Experiment gives CuCl2·2H2O (Pmna) a density of 2.51 g/cm³ (eriochalcite, orthorhombic).
Task: estimate the r2SCAN+U+rVV10 result for CuCl2·2H2O (Pmna).
Answer: distance to the convex hull 0.0 meV per atom and ρ 2.66 g/cm^3